Computed values

crystal  space group  system  functional  result
α-zinc orthovanadate (Zn3V2O8)  -  -  r²SCAN, harmonic  edge wavenumber ratio ν_high/ν_low for the first gap in the r2SCAN lattice vibration spectrum (1 in the absence of a gap) 1.29; zero-point energy (r2SCAN) 68.9 meV/atom; lattice vibrational entropy (r2SCAN, T = 298 K) 255 J/(mol K)
MgHf3N4  R-3m  element: Mg  r²SCAN, harmonic  edge wavenumber ratio ν_high/ν_low for the first gap in the r2SCAN lattice vibration spectrum (1 in the absence of a gap) 1.07; zero-point energy (r2SCAN) 62.5 meV/atom; lattice vibrational entropy (r2SCAN, T = 298 K) 164.8 J/(mol K); mean vibration frequency of magnesium atoms with the r²SCAN meta-GGA 285 cm-1; r²SCAN average force constant of magnesium 123 N/m; r2SCAN rms vibrational amplitude of Mg per Cartesian direction at 0 K 0.0512 Å
MoLaN3  Pna21  -  r²SCAN, harmonic  edge wavenumber ratio ν_high/ν_low for the first gap in the r2SCAN lattice vibration spectrum (1 in the absence of a gap) 1.09; zero-point energy (r2SCAN) 66.3 meV/atom; lattice vibrational entropy (r2SCAN, T = 298 K) 106.0 J/(mol K)
ErCs3Te3  C2/m  -  r²SCAN, harmonic  edge wavenumber ratio ν_high/ν_low for the first gap in the r2SCAN lattice vibration spectrum (1 in the absence of a gap) 1.42; zero-point energy (r2SCAN) 12.5 meV/atom; lattice vibrational entropy (r2SCAN, T = 298 K) 407.4 J/(mol K)